First-principles data

- Ca7Pd2Au2 (Imm2): r2SCAN interband ε2 (3 eV) 4.6, interband ε2 (5 eV) 3.9
- CaZn5Ga2 (Immm): r2SCAN interband ε2 (0.5 eV) 28, interband ε2 (0.75 eV) 33, interband ε2 (1 eV) 35, interband ε2 (1.25 eV) 30, interband ε2 (1.5 eV) 24, interband ε2 (2 eV) 22
- GdRhIn (P-62m): r2SCAN interband ε2 (0.5 eV) 102, interband ε2 (0.75 eV) 61, interband ε2 (1 eV) 33, interband ε2 (1.25 eV) 26, interband ε2 (1.5 eV) 17, interband ε2 (2 eV) 19
- BaSr2Au2 (No. 127): r2SCAN interband ε2 (0.5 eV) 71, interband ε2 (0.75 eV) 43, interband ε2 (1 eV) 31, interband ε2 (1.25 eV) 24, interband ε2 (1.5 eV) 17, interband ε2 (2 eV) 8.8
- Mn2O2Se (No. 139): r2SCAN interband ε2 (3 eV) 2.1, interband ε2 (5 eV) 3.4
- Ga5Sn (No. 65): r2SCAN interband ε2 (0.5 eV) 96, interband ε2 (0.75 eV) 53, interband ε2 (1 eV) 49, interband ε2 (1.25 eV) 54, interband ε2 (1.5 eV) 47, interband ε2 (2 eV) 25
- Sr3Mg3Al8 (No. 71): r2SCAN interband ε2 (3 eV) 15, interband ε2 (5 eV) 3.2
- Pd8Al2Si (C2/m): r2SCAN interband ε2 (0.5 eV) 90, interband ε2 (0.75 eV) 46, interband ε2 (1 eV) 30, interband ε2 (1.25 eV) 26, interband ε2 (1.5 eV) 23, interband ε2 (2 eV) 19
- Au5Sb3 (No. 123): r2SCAN interband ε2 (3 eV) 9.6, interband ε2 (5 eV) 4.1
- La2PtS (No. 166): r2SCAN+rVV10 interband ε2 (3 eV) 4.0, interband ε2 (5 eV) 8.2
- Fe2Ga (P63/mmc): r2SCAN interband ε2 (0.5 eV) 36, interband ε2 (0.75 eV) 22, interband ε2 (1 eV) 25, interband ε2 (1.25 eV) 22, interband ε2 (1.5 eV) 19, interband ε2 (2 eV) 15
- ZrAuB (Cmcm): r2SCAN interband ε2 (3 eV) 17, interband ε2 (5 eV) 11
- Rh2CuSn (P4/mmm): r2SCAN interband ε2 (0.5 eV) 37, interband ε2 (0.75 eV) 28, interband ε2 (1 eV) 32, interband ε2 (1.25 eV) 29, interband ε2 (1.5 eV) 26, interband ε2 (2 eV) 20
- NbPdCu2 (No. 59): r2SCAN interband ε2 (0.5 eV) 37, interband ε2 (0.75 eV) 27, interband ε2 (1 eV) 30, interband ε2 (1.25 eV) 34, interband ε2 (1.5 eV) 34, interband ε2 (2 eV) 26
- NbNi4B2 (No. 65): r2SCAN interband ε2 (0.5 eV) 107, interband ε2 (0.75 eV) 63, interband ε2 (1 eV) 43, interband ε2 (1.25 eV) 31, interband ε2 (1.5 eV) 27, interband ε2 (2 eV) 24
- Sc3TaNb2C6 (C2/m): r2SCAN interband ε2 (0.5 eV) 29, interband ε2 (0.75 eV) 34, interband ε2 (1 eV) 27, interband ε2 (1.25 eV) 22, interband ε2 (1.5 eV) 19, interband ε2 (2 eV) 16
- Y6AgTe5 (C2/m): r2SCAN+rVV10 interband ε2 (0.5 eV) 38, interband ε2 (0.75 eV) 33, interband ε2 (1 eV) 27, interband ε2 (1.25 eV) 17, interband ε2 (1.5 eV) 12, interband ε2 (2 eV) 6.7
- YMgPt4 (No. 216): r2SCAN interband ε2 (3 eV) 12, interband ε2 (5 eV) 7.4
- Sr4Pt3Cu (No. 25): r2SCAN interband ε2 (3 eV) 9.2, interband ε2 (5 eV) 5.2
- lutetium (No. 166): r2SCAN interband ε2 (3 eV) 13, interband ε2 (5 eV) 3.3
- Hf3InB (No. 221): r2SCAN interband ε2 (0.5 eV) 0.06, interband ε2 (0.75 eV) 0.38, interband ε2 (1 eV) 2.6, interband ε2 (1.25 eV) 7.0, interband ε2 (1.5 eV) 10, interband ε2 (2 eV) 18
- ordered Hf0.75Ti0.25 (No. 194): r2SCAN interband ε2 (3 eV) 18, interband ε2 (5 eV) 8.4
- BiInSn2Te4 (No. 119): r2SCAN+rVV10 interband ε2 (0.5 eV) 92, interband ε2 (0.75 eV) 66, interband ε2 (1 eV) 54, interband ε2 (1.25 eV) 52, interband ε2 (1.5 eV) 45, interband ε2 (2 eV) 31
- Rh7Ge (No. 225): r2SCAN interband ε2 (3 eV) 14, interband ε2 (5 eV) 6.1
- Heusler HoAg2In: r2SCAN interband ε2 (3 eV) 11, interband ε2 (5 eV) 7.0
- Ba3Pt2Au4 (No. 12): r2SCAN interband ε2 (3 eV) 11, interband ε2 (5 eV) 5.0
- Pt3AgGa2 (P4/mmm): r2SCAN interband ε2 (3 eV) 13, interband ε2 (5 eV) 5.9
- Ba6RhPdIn (P312): r2SCAN interband ε2 (3 eV) 6.2, interband ε2 (5 eV) 2.8
- SrMg2Al (Cmcm): r2SCAN interband ε2 (3 eV) 6.5, interband ε2 (5 eV) 2.1
- Ir4PdB4 (No. 2): r2SCAN interband ε2 (0.5 eV) 46, interband ε2 (0.75 eV) 38, interband ε2 (1 eV) 24, interband ε2 (1.25 eV) 21, interband ε2 (1.5 eV) 18, interband ε2 (2 eV) 17
- Sr3Zn7Al2 (No. 166): r2SCAN interband ε2 (3 eV) 9.8, interband ε2 (5 eV) 4.1
- TmB2C2 (No. 127): r2SCAN interband ε2 (0.5 eV) 20, interband ε2 (0.75 eV) 16, interband ε2 (1 eV) 4.9, interband ε2 (1.25 eV) 2.4, interband ε2 (1.5 eV) 1.4, interband ε2 (2 eV) 5.9